formula & symmetry & method & remark & net moment per formula unit [μB] \\
\hline
PaPt$_{5}$Si & P4/mmm, #123 & PBEsol & - & 0.00 \\
Mn2FeGe & F-43m & r2SCAN+rVV10 & other calculations of this phase find no net moment & 8.07 \\